{"formula": "AlHfO₆V", "sg": "C2, monoclinic", "xc": "r2SCAN meta-GGA", "conventional cell volume [Å³]": 1642, "number of atoms in the cell": 144}
{"formula": "CuO₂V", "sg": "R3̄m, rhombohedral", "xc": "r2SCAN meta-GGA", "unit cell volume (hexagonal axes, 12 atoms) [Å³]": 132.4}